Calculations on Rh$_{2}$O$_{3}$ (001) [Pbcn] covered by YAlO$_{3}$ (100) [Pnma] with r2SCAN+rVV10 yield a work of separation of 3.30 J/m², a shortest distance across of 1.86 Å and an interface dipole of -1.20 eV.

Calculations on P63/mmc Tm(0001) on Fddd TiSi2(001) with r2SCAN+rVV10 yield a work of separation of 3.13 J/m², a shortest distance across of 2.68 Å and a contact potential of -0.268 eV.

With r2SCAN+rVV10, we obtain for CuScO$_{2}$ (10$\bar{1}$0) [P6$_{3}$/mmc] covered by Ag (100) [Fm$\bar{3}$m] (remark: this method failed a lab check: work of separation) a work of separation of 0.854 J/m².

Calculations on CdS (10$\bar{1}$0) [P6$_{3}$mc] covered by In$_{4}$Sn$_{3}$O$_{12}$ (001) [P$\bar{1}$] with r2SCAN+rVV10 yield a work of separation of 0.641 J/m² and a shortest distance across of 1.72 Å.

Calculations on Fm-3m ThSe(100) on P4/mmm MnIr(110) with r2SCAN+rVV10 yield a work of separation of 2.65 J/m², a shortest distance across of 2.56 Å and a contact potential of -2.11 eV.

With r2SCAN+rVV10, we obtain for NbIr (101) [P4/mmm] covered by YPd$_{3}$ (111) [Pm$\bar{3}$m] a work of separation of 3.94 J/m², a shortest distance across of 2.74 Å and a contact potential of -0.26 eV.

With r2SCAN+rVV10, we obtain for Pnma SrCO3(001) on P63/mmc MoSe2(0001) a work of separation of 0.314 J/m², a shortest distance across of 3.20 Å and an interface dipole of -0.347 eV.

With r2SCAN+rVV10, we obtain for CuSe$_{2}$ (010) [Pnnm] covered by MnPt (110) [P4/mmm] a work of separation of 2.16 J/m², a shortest distance across of 2.47 Å and a contact potential of -0.65 eV.

With r2SCAN+rVV10, we obtain for P63mc CdSe(10-10) on P-421m BaS3(100) a work of separation of 0.94 J/m², a shortest distance across of 2.56 Å and an interface dipole of 0.39 eV.

With r2SCAN+rVV10, we obtain for Fe (110) [Im$\bar{3}$m] covered by Ta (110) [Im$\bar{3}$m], fit 3 a work of separation of 5.07 J/m², a shortest distance across of 2.44 Å and a contact potential of -0.0577 eV.

With r2SCAN+rVV10, we obtain for a Cu (111)/ilmenite-structured ZnTiO$_{3}$ (10$\bar{1}$4) stack (remark: this method failed a lab check: a work of adhesion's change between two substrates) a work of separation of 1.08 J/m², a work of adhesion (at most twice the metal's surface energy) of 1.08 J/m² and a contact angle of 115 degrees.

Calculations on Fm-3m Ir(110) on Pnma GeSe(100) with r2SCAN+rVV10 (remark: this method failed a lab check: work of separation) yield a work of separation of 2.92 J/m².